Calculated properties

Task: estimate the GGA-PBE result for cubic CaZrO3 [Pm-3m].
Answer: cell volume V 70.75 Å³ and number of atoms in the cell 5

Q: What does optB88-vdW give for HfZrTiTe6 [P3m1]?
A: The cell volume V is 275.6 Å³ and the number of atoms in the cell is 9.

Task: estimate the PBE+U result for BaNi2Mn2O8 [R-3].
Answer: cell volume V (hexagonal axes) 497.2 Å³ and number of formula units Z 3

Q: What does r²SCAN+rVV10 give for H3SI [R3m]?
A: The cell volume V (hexagonal axes) is 263.2 Å³ and the number of formula units Z is 3.

Task: estimate the PBE+U result for Eu2Co12Ni3Cd2 [R-3m].
Answer: cell volume V (hexagonal axes) 789.4 Å³, number of formula units Z 3 and volume per atom 13.85 Å³

Task: estimate the r²SCAN result for K8Ba8IrNb7S32 [Pm].
Answer: cell volume V (56 atoms) 1632 Å³

Q: What does HSE give for BaO6Br2 [C2/c]?
A: The cell volume V is 677.7 Å³, the number of formula units Z is 4 and the volume per atom is 18.83 Å³.

Task: estimate the r²SCAN+U result for Co3(AsO4)2 [P21/c].
Answer: cell volume V (52 atoms) 585.0 Å³ and volume per atom 11.25 Å³

Q: What does r²SCAN+rVV10 give for YSc3Sb4 [Cmmm]?
A: The cell volume V (Z = 2) is 420.2 Å³.

Q: What does r²SCAN give for Sc6Bi2SbSe3 [C2/m]?
A: The cell volume V (Z = 2) is 559.8 Å³ and the volume per atom is 23.33 Å³.

Task: estimate the PET-MAD-S 1.6 (machine-learned potential) result for Al5P4As [Imm2].
Answer: cell volume V 419.6 Å³, number of formula units Z 2 and volume per atom 20.98 Å³

Q: What does MS1 give for TaNbRh6 [P4/mmm]?
A: The cell volume V (8 atoms) is 114.5 Å³ and the volume per atom is 14.31 Å³.

Q: What does SOGGA give for WO3 [Pm-3m]?
A: The cell volume V (4 atoms) is 55.03 Å³.

Task: estimate the vdW-DF3-opt1 result for Cu2CaSiS3Se [Cm].
Answer: cell volume V (Z = 2) 319.7 Å³ and volume per atom 19.98 Å³

Q: What does r²SCAN give for Li2Ni4TiO8 [P-1]?
A: The cell volume V is 139.0 Å³, the number of atoms in the cell is 15 and the volume per atom is 9.270 Å³.

Q: What does vdW-DF3-opt2 give for TaS3 [P-1]?
A: The cell volume V (16 atoms) is 299.7 Å³.

Task: estimate the GGA-PBE result for TiMg [Pm-3m].
Answer: cell volume V 38.03 Å³ and number of formula units Z 1

Task: estimate the r²SCAN+U result for NaPu4O12 [P-1].
Answer: cell volume V 277.6 Å³ and number of formula units Z 1

Task: estimate the GGA-PBE result for Nb6Cr8Co8Ge7 [Fm-3m].
Answer: cell volume V 1536 Å³, number of formula units Z 4 and volume per atom 13.24 Å³

Q: What does rev-vdW-DF2 give for ReSTe [P-3m1]?
A: The cell volume V (6 atoms) is 124.6 Å³.

Q: What does optB88-vdW give for InTiGePSe6 [R3]?
A: The cell volume V (hexagonal axes, Z = 3) is 774.6 Å³.

Q: What does PBEsol+D3 give for In2AlN3 [Cmc21]?
A: The cell volume V is 327.0 Å³ and the number of formula units Z is 4.

Task: estimate the vdW-DF-cx result for CdZnGe2As4 [I-4].
Answer: cell volume V 380.8 Å³, number of atoms in the cell 16 and volume per atom 23.80 Å³

Task: estimate the GGA-PBE result for Cs2AgAsCl6 [P4/mmm].
Answer: cell volume V (Z = 1) 304.5 Å³ and volume per atom 30.45 Å³

Task: estimate the r²SCAN+rVV10 result for PtMoS4 [P42/mcm].
Answer: cell volume V (Z = 2) 305.0 Å³

Q: What does GGA-PBEsol give for Ga2PSb [R3m]?
A: The cell volume V (hexagonal axes) is 290.2 Å³ and the number of atoms in the cell is 12.

Task: estimate the MACE-MPA-0 (machine-learned potential) result for Ba3Ti2SnO9 [Pmm2].
Answer: cell volume V (15 atoms) 207.2 Å³

Q: What does SevenNet-0 (machine-learned potential) give for Pb3HfSn2O9 [P4/mmm]?
A: The cell volume V is 212.1 Å³, the number of formula units Z is 1 and the volume per atom is 14.14 Å³.

Q: What does r²SCAN+rVV10 give for Pd4AuCuSn2 [Amm2]?
A: The cell volume V (Z = 2) is 255.0 Å³.

Q: What does r²SCAN give for KTeS3 [P-1]?
A: The cell volume V is 299.3 Å³ and the number of atoms in the cell is 10.

Task: estimate the r²SCAN result for LiFePd2 [Fm-3m].
Answer: cell volume V (16 atoms) 215.2 Å³ and volume per atom 13.45 Å³

Task: estimate the GFN1-xTB (tight binding) result for 39R-SiC.
Answer: cell volume V (hexagonal axes) 880.3 Å³, number of atoms in the cell 78 and volume per atom 11.29 Å³